Calculated properties

Ca1 O7 U2 (R-3m) by DFT-r2SCAN → electron effective mass 4.00 mₑ
C10H8Br2Cl2N2Pt (P-1) by DFT-r2SCAN → electron effective mass 3.25 mₑ
Np1 O6 Pd1 Sr2 (C2/m) by DFT-r2SCAN → electron effective mass 1.50 mₑ
Cl8 Co2 K1 Pd1 (P-1) by r2SCAN+U+rVV10 → electron effective mass 10.00 mₑ
Ag1 Cd1 O8 S2 (C2/m) by DFT-r2SCAN → electron effective mass 4.30 mₑ
Ac2 H4 S2 Sr1 (I4/mmm) by DFT-r2SCAN → electron effective mass 1.00 mₑ
O6 Sc1 Y3 (Cmc2_1) by DFT-r2SCAN → electron effective mass 4.00 mₑ
Mo2 Se1 Te7 W2 (P3m1), uniaxial [1-100] strain of -1% by GLLB-SC → electron effective mass 0.74 mₑ
C16H24CaN6O10S4 (P-1) by r2SCAN+rVV10 → electron effective mass 17.00 mₑ
Br6 Ge1 Pb2 (R-3m) by rev-vdW-DF2 → electron effective mass 0.51 mₑ
strontium zincate (SrZnO2) (Pna2_1) by DFT-r2SCAN → electron effective mass 0.37 mₑ
Cs2 O6 Pt1 Se2 (C2/m) by DFT-r2SCAN → electron effective mass 1.10 mₑ
Cd1 Mg1 Te6 Zn4 (P3m1) by DFT-PBEsol → electron effective mass 0.09 mₑ
Ba4 Bi1 O15 Sc1 Ti4 (Cmmm) by DFT-r2SCAN → electron effective mass 1.40 mₑ
Cd1 P1 Sb1 Si1 (I2_12_12_1) by WC → electron effective mass 0.07 mₑ
Cl6 Cs1 I1 (R-3), biaxially strained by -1.5% in the (0001) plane by DFT-r2SCAN (remark: doubtful) → electron effective mass 1.32 mₑ
I1 Na1 Ni2 O6 (R3) by r2SCAN+U → electron effective mass 0.54 mₑ
C22H15I2O6P (P1) by rVV10 → electron effective mass 3.97 mₑ
Ag1 Ba1 Er1 S3 (C2/m) by DFT-r2SCAN → electron effective mass 0.47 mₑ
Cd1 Np2 Rb2 Se6 (C2/m) by r2SCAN+rVV10 → electron effective mass 37.00 mₑ
Ca1 Ge2 O6 Sr1 (Pmma), (2,2) superlattice by DFT-r2SCAN → electron effective mass 0.21 mₑ
titanium trisulphide (TiS3) (P2_1/m) by HSE06+D3 → electron effective mass 0.73 mₑ
Ca4 N8 Pu1 Th3 (R-3m) by DFT-r2SCAN → electron effective mass 10.00 mₑ
Br2 Cl1 In1 Tl1 (P1) by DFT-PBEsol → electron effective mass 0.38 mₑ
Ba1 F1 H3 Mg1 (Cmcm) by DFT-r2SCAN → electron effective mass 0.47 mₑ
C9H5N (P-1) by r2SCAN+rVV10 (remark: doubtful) → electron effective mass 2.04 mₑ
C12H16CdN2O10 (P-1) by r2SCAN+rVV10 → electron effective mass 6.90 mₑ
cubic K2SnI6 by SCAN (remark: doubtful: the gap is so narrow that the bands may be inverted) → electron effective mass 0.21 mₑ
Hf1 O7 Sr3 Ti1 (I4mm) by DFT-PBEsol → electron effective mass 0.65 mₑ
lanthanum dioxide carbonate (La2O2(CO3)) (C2/c) by DFT-r2SCAN → electron effective mass 1.50 mₑ
C4 Cl4 S3 (P-1) by r2SCAN+rVV10 → electron effective mass 3.50 mₑ
Mg2 Na3 O6 Ta1 (C2/m) by DFT-r2SCAN → electron effective mass 2.00 mₑ